Computed values

With r²SCAN+rVV10, we obtain for CrH₁₆C₈O₂Br₂ (P1̄) a mean on-site interatomic force constant (IFC) for Cr of 149 N/m, a mean on-site interatomic force constant (IFC) for H of 228 N/m, a mean on-site interatomic force constant (IFC) for C of 801 N/m, a mean on-site interatomic force constant (IFC) for O of 424 N/m and a mean on-site interatomic force constant (IFC) for Br of 53 N/m.
With r²SCAN+U+rVV10, we obtain for RbInCrBr₆ (P312) an E_form of -1.1 eV per atom.
Calculations on CaYAsS (R3m) with r2SCAN yield a Vzz at the Ca nucleus of 0.039 ×10²¹ V/m², an EFG asymmetry parameter η at the Ca site of 0.00, a Ca quadrupolar coupling constant CQ (absolute value) of 0.039 MHz, a highest NQR transition frequency for Ca of 0.008 MHz, a Vzz at the Y nucleus of 1.11 ×10²¹ V/m² and an EFG asymmetry parameter η at the Y site of 0.00.
With r2SCAN, we obtain for La3Mg7Pt4 (C2/m) a bandwidth of hyperbolic dispersion of 0.00 eV and an average interband ε₂ between 800 and 2500 nm of 42.